Computed values

| crystal | space group | case | method | result |
|---|---|---|---|---|
| Rb₂CuCoF₆ | Cmmm | - | r²SCAN+U | fluorine 2p occupation number per atom 5.8; centroid of the occupied F 2p PDOS (E_VBM = 0) -3.58 eV |
| OsPS | P2₁/c | - | DD-r²SCANH with spin-orbit coupling | DD-r²SCANH direct–fundamental gap difference Eg,dir − Eg 0.42 eV |
| kyanite-type Al₂GeO₅ | - | chlorine at an interstitial site | the study of a defect (r²SCAN, against HSE06's band edges) | defect formation energy at mid-gap under the most favorable growth conditions 7.14 eV; formation energy of interstitial Cl at mid-gap, referenced to elemental Cl 5.94 eV |
| Hf₃Mn₂Al | P4/mmm | - | r2SCAN | Hf 5d PDOS at EF (states/eV/Hf atom) 0.29; Mn 3d PDOS at EF (states/eV/Mn atom) 0.80; Al 3p PDOS at EF (states/eV/Al atom) 0.25 |